First-principles data

| Formula | Symmetry | Functional | Result |
|---|---|---|---|
| BaCu2SnTe4 | Ama2 | r2SCAN+rVV10 | unit-cell volume 1009 Å³; number of formula units Z 4; volume per atom 31.52 Å³ |
| CuZn4As3 | Cm | r2SCAN+rVV10 | conventional cell volume (Z = 2) 295.5 Å³ |
| Ag2BaSiSe2Te2 | C2 | PBEsol | conventional cell volume 443.1 Å³; number of atoms in the cell 16 |
| In3AsS3 | R3m | r2SCAN | volume of the unit cell (hexagonal axes) 559.6 Å³; number of formula units Z 3 |